r²SCAN run on Cu4Zn3Si (space group R-3m) finished: unit-cell volume (hexagonal axes) = 295.9 Å³, number of formula units Z = 3
GGA-PBEsol run on Al1 C1 Hf1 W1 (space group P6̄m2) finished: unit-cell volume (Z = 2) = 115.4 Å³
r²SCAN run on Al1 In1 Sb2 (space group P3m1) finished: unit-cell volume = 129.0 Å³, number of formula units Z = 1
r2SCAN+rVV10 run on C₁₄H₁₀F₄N₂O₄ (space group P1̄) finished: unit-cell volume = 638.5 Å³, number of atoms in the cell = 68, volume per atom = 9.390 Å³
PET-OMat-S (machine-learned potential) run on Al3 In1 P4 (space group Pm3̄m) finished: unit-cell volume (8 atoms) = 140.7 Å³
r²SCAN run on HfTa2Mo (space group Immm) finished: unit-cell volume (Z = 2) = 146.1 Å³
r²SCAN run on Be9 O10 Sr1 (space group P3) finished: unit-cell volume (Z = 1) = 177.6 Å³, volume per atom = 8.880 Å³
ADP (force field) run on Cr (space group Im-3m) finished: unit-cell volume = 23.89 Å³, number of atoms in the cell = 2
GGA-PBEsol run on As1 Ba1 Cu1 (space group P6₃/mmc) finished: unit-cell volume (Z = 2) = 145.3 Å³
vdW-DF-C09 run on O6 Pt1 Sr1 W1 (space group P312) finished: unit-cell volume = 126.2 Å³, number of formula units Z = 1, volume per atom = 14.02 Å³
GGA-PBEsol run on Hf1 Se8 Zr3 (space group P4̄m2) finished: unit-cell volume = 278.2 Å³, number of atoms in the cell = 12
r2SCAN+rVV10 run on Ba1 O7 P2 Ru1 (space group P2₁/c) finished: unit-cell volume = 584.3 Å³, number of atoms in the cell = 44
PET-OMat-S (machine-learned potential) run on Nb1 Si2 Ti3 (space group Cmmm) finished: unit-cell volume = 380.7 Å³, number of atoms in the cell = 24, volume per atom = 15.86 Å³
r²SCAN run on Ni1 Si1 Th1 (space group I4₁md) finished: unit-cell volume (12 atoms) = 232.9 Å³
SevenNet-0 (machine-learned potential) run on HgSbSe2 (space group R-3m) finished: unit-cell volume (hexagonal axes) = 311.1 Å³, number of formula units Z = 3, volume per atom = 25.92 Å³
r²SCAN run on Ru1 Si2 (space group I4/mmm) finished: unit-cell volume (24 atoms) = 355.2 Å³